Calculated properties

formula  space group  theory  result
L12 PdNi₃  -  CHGNet 0.3.0 (machine-learned potential)  unit-cell volume (4 atoms) 47.91 Å³
Cs₄GeTe₄  P-43n, No. 218  r2SCAN+rVV10  unit-cell volume 3475 Å³; number of formula units Z 8; volume per atom 48.27 Å³
Ca₃Pd₆Sn₂  Im-3m, No. 229  DFT-r2SCAN  unit-cell volume (Z = 4) 925.8 Å³
LuAu2  Fd-3m  DFT-r2SCAN  unit-cell volume (Z = 8) 484.9 Å³